We ran r2SCAN on a neutral Ba vacancy in dibarium trisilicate (Ba$_{2}$Si$_{3}$O$_{8}$) (space group P2$_{1}$/c) (4e site (0.08, 0.23, 0.11), under Ba-rich conditions) and found that its energy of formation with atoms fixed at their unrelaxed positions is 11.72 eV and its change in total magnetization is 2 μ_B.

When a neutral Ga vacancy in langasite-type catangasite (at the Ga-rich extreme) is calculated with r2SCAN, the energy of formation with atoms fixed at their unrelaxed positions is 11.00 eV and the change in total magnetization is 1 μ_B.

We ran r2SCAN on a neutral Ta vacancy in barium metatantalate (BaTa$_{2}$O$_{6}$) (space group Pbam) (at the Ta-rich extreme) and found that its energy of formation with atoms fixed at their unrelaxed positions is 19.85 eV and its change in total magnetization is 1 μ_B.

When a neutral Al vacancy in Sr5Al9 (space group R-3m) (site 6c at 0 0 0.38, Al-rich) is calculated with r2SCAN, the energy of formation with atoms fixed at their unrelaxed positions is 1.48 eV.

When a neutral N vacancy in inverse perovskite InNTi$_{3}$ (at the N-rich extreme) is calculated with r2SCAN, the energy of formation with atoms fixed at their unrelaxed positions is 4.11 eV and the change in total magnetization is 2 μ_B.

When a neutral Sb vacancy in wurtzite indium(III) antimonide (at the Sb-rich extreme) is calculated with r2SCAN+rVV10, the energy of formation with atoms fixed at their unrelaxed positions is 3.13 eV.

We ran r2SCAN on a neutral N vacancy in Al$_{2}$MgN$_{4}$Si (space group I$\bar{4}$2m) (at the N-rich extreme) and found that its energy of formation with atoms fixed at their unrelaxed positions is 6.28 eV and its change in total magnetization is 1 μ_B.

We ran r2SCAN on a neutral O vacancy in AlNOZn (space group Pmc2$_{1}$) (at the O-rich extreme) and found that its energy of formation with atoms fixed at their unrelaxed positions is 6.31 eV and its change in total magnetization is 0.0 μ_B.

When a neutral Al vacancy in LaAuAl (space group Pnma) (Al-rich) is calculated with r2SCAN, the energy of formation with atoms fixed at their unrelaxed positions is 1.64 eV.

We ran r2SCAN on a neutral H vacancy in H$_{5}$K$_{3}$Pt (space group P4/mbm) (2b position, fractional coordinates (0, 0, 0.5), hydrogen-rich conditions) and found that its energy of formation with atoms fixed at their unrelaxed positions is 1.20 eV and its change in total magnetization is 1 μ_B.

When a neutral In vacancy in ScPt2In (space group Fm-3m) (In-rich) is calculated with r2SCAN, the energy of formation with atoms fixed at their unrelaxed positions is 2.42 eV.

When a neutral B vacancy in painite (Al$_{9}$BCaO$_{18}$Zr) (at the B-rich extreme) is calculated with r2SCAN, the energy of formation with atoms fixed at their unrelaxed positions is 11.41 eV and the change in total magnetization is 1 μ_B.